Simulation summary

1. Rb₂PtS₂(001) [Immm] grown on Ar(100) [Fm-3m]: r2SCAN+rVV10 with HSE06 band edges valence offset (film less substrate) 8.47 eV, conduction offset (film less substrate) 0.469 eV
2. RhRuScSb (space group F-43m, #216): r2SCAN meta-GGA site moments (Sc) -0.05 μB, site moments (Ru) 0.61 μB, site moments (Rh) 0.46 μB, site moments (Sb) 0.03 μB